Crystal; Method; Remark; Result
cubic TiN(100)/bcc V(100) stack; r2SCAN+rVV10; -; "interfacial work of separation 4.77 J/m^2; shortest interfacial contact distance 1.95 Å; work function of TiN minus that of V -1.06 eV"
cubic K2O(111)/TiO2(100) (P42/mnm) stack, fit 2; r2SCAN+rVV10; -; "interfacial work of separation 0.552 J/m^2; shortest interfacial contact distance 2.62 Å; interface dipole barrier -3.34 eV"
Pnma Cr3C2(001) on F-43m CuI(110); r2SCAN+rVV10; this method failed a lab check: work of separation; interfacial work of separation 1.61 J/m^2
chalcopyrite MgGeAs2(101)/tetragonal AgInS2(101) stack, fit 2; r2SCAN+rVV10; -; "interfacial work of separation 0.98 J/m^2; shortest interfacial contact distance 2.24 Å; interface dipole potential step -0.98 eV"
orthorhombic BaTiO3(010)/β-KBiS2(10-14) stack; r2SCAN+rVV10; -; "interfacial work of separation 0.57 J/m^2; shortest interfacial contact distance 2.28 Å; interface dipole barrier -0.05 eV"
rutile IrO2(100)/tetragonal CdZnTe2(100) [zincblende (110)] stack, fit 2; r2SCAN+rVV10; this method failed a lab check: work of separation; interfacial work of separation 1.40 J/m^2
P4/mmm MnPt(101) on P42/mnm IrO2(101); r2SCAN+rVV10; -; "interfacial work of separation 3.15 J/m^2; shortest interfacial contact distance 1.84 Å; work function of MnPt minus that of IrO2 -0.28 eV"
film of Pt3Sn(111) on Ti-terminated TiB2(0001); r2SCAN+rVV10; -; "interfacial work of separation 5.12 J/m^2; contact angle (CA) 0 °; interfacial distance 2.30 Å"
trigonal La2O3(0001)/rhombohedral RbErS2(0001) stack; r2SCAN+rVV10; -; "interfacial work of separation 0.208 J/m^2; shortest interfacial contact distance 3.48 Å; interface dipole barrier 0.252 eV"
cubic K2O(110)/hexagonal InGaO3(10-12) stack; r2SCAN+rVV10; -; "interfacial work of separation 1.07 J/m^2; shortest interfacial contact distance 2.03 Å; interface dipole barrier -3.19 eV"
rock-salt KF(100)/cubic Mg3NF3(100) stack; r2SCAN+rVV10; -; "interfacial work of separation 0.679 J/m^2; shortest interfacial contact distance 2.04 Å; interface dipole barrier -2.51 eV"
cubic InP(110)/orthorhombic NaAlF4(010) stack; r2SCAN+rVV10; -; "interfacial work of separation 0.200 J/m^2; shortest interfacial contact distance 3.06 Å; interface dipole barrier 0.282 eV"